crystal	space group	method	result
C15 HfCo2	Fd-3m	r2SCAN meta-GGA	volume of the unit cell (24 atoms) 325.9 Å³
Gd3CoAl3Si2	P-62m	r2SCAN meta-GGA	volume of the unit cell (9 atoms) 172.7 Å³